DFT results

Compound	Space group	Theory	ion-clamped dielectric constant (E_g increased to the HSE06 value)	Static dielectric constant with the band gap corrected to the HSE06 value
AgAl3P2Te2	P-4m2	PBEsol, with the gap widened to HSE06's	7.7	9.7